DFT results

| Crystal | Symmetry | Method | Result |
|---|---|---|---|
| InGaTe₃ | Cc | r2SCAN+rVV10 | unit cell volume 674.4 Å³; number of atoms in the cell 20; volume per atom 33.72 Å³ |
| CrMnSb₂O₈ | Cmmm | r2SCAN | unit cell volume (24 atoms) 264.4 Å³; volume per atom 11.01 Å³ |
| KSmSe₂ | R-3m | PBEsol | unit cell volume (hexagonal axes) 355.3 Å³; number of atoms in the cell 12; volume per atom 29.61 Å³ |
| Nb₂TaSiGe₅ | C2 | PET-OMat-S (machine-learned potential) | unit cell volume 291.3 Å³; number of atoms in the cell 18; volume per atom 16.18 Å³ |
| C2H7N3O2 | P-1 | r2SCAN+D3(BJ) | unit cell volume (Z = 2) 214.1 Å³ |
| Ba₄TiP₄ | P-43n | r2SCAN+rVV10 | unit cell volume 2284 Å³; number of formula units Z 8 |
| InGaAl₂P₄ | I-4 | GFN1-xTB (tight binding) | unit cell volume 362.5 Å³; number of atoms in the cell 16 |
| ScZrTiAl | P4/nmm | MACE-MPA-0 (machine-learned potential) | unit cell volume (8 atoms) 156.9 Å³ |
| cobalt monosulfide | I4/m | MACE-MPA-0 (machine-learned potential) | unit cell volume 216.3 Å³; number of formula units Z 8; volume per atom 13.52 Å³ |
| Bi2O3 | P-421c | PBEsol | unit cell volume (Z = 4) 337.2 Å³ |
| MnFePt₂ | Pmmm | PET-OMat-S (machine-learned potential) | unit cell volume 57.80 Å³; number of formula units Z 1 |
| Sc₄ZrPd₅ | P4/mmm | PBEsol | unit cell volume (Z = 1) 175.2 Å³; volume per atom 17.52 Å³ |
| SrCd₂Si₂ | I4/mmm | PBEsol | unit cell volume (Z = 2) 218.2 Å³ |
| Mo₇Tc | Im-3m | r2SCAN | unit cell volume 247.8 Å³; number of formula units Z 2; volume per atom 15.49 Å³ |
| AlP₃ | R-3m | r2SCAN | unit cell volume (hexagonal axes) 411.3 Å³; number of formula units Z 6 |
| Ga2AlSbAs2 | P3m1 | LDA | unit cell volume (6 atoms) 144.8 Å³ |
| RbSr₂Ta₃O₁₀ | P4/mmm | HSE06 | unit cell volume (16 atoms) 236.8 Å³ |
| NbWS₃Se | Pm | rVV10 | unit cell volume (Z = 1) 119.6 Å³; volume per atom 19.94 Å³ |
| TiSn2PtSe8 | C2/m | MACE-MPA-0 (machine-learned potential) | unit cell volume 622.6 Å³; number of formula units Z 2; volume per atom 25.94 Å³ |
| beta-quartz germanium oxide | - | PET-MAD-S 1.6 (machine-learned potential) | unit cell volume 147.6 Å³; number of atoms in the cell 9 |
| La₃GaO | Pm-3m | r2SCAN | unit cell volume (5 atoms) 125.6 Å³ |
| LaRhSn | P-62m | PBEsol | unit cell volume (9 atoms) 200.3 Å³ |
| Ti₃CuBi | P4/nmm | r2SCAN | unit cell volume (10 atoms) 180.4 Å³; volume per atom 18.04 Å³ |
| CrSn₁₂ | Im-3 | SevenNet-l3i5 (machine-learned potential) | unit cell volume (26 atoms) 692.8 Å³ |